DFT results

r2SCAN run on HoIr2 (Fd-3m) finished: orientationally averaged coefficient of linear thermal expansion αL at 300 K from fully quasiharmonic r²SCAN calculations = 8.2 ppm/K, absolute ratio of negative- to positive-Grüneisen mode contributions to thermal expansion at 300 K, calculated with r²SCAN = 0.00 %
r2SCAN run on Zn4B6O13 (I-43m, cubic) finished: orientationally averaged coefficient of linear thermal expansion αL at 300 K from fully quasiharmonic r²SCAN calculations = 3.3 ppm/K, absolute ratio of negative- to positive-Grüneisen mode contributions to thermal expansion at 300 K, calculated with r²SCAN = 2 %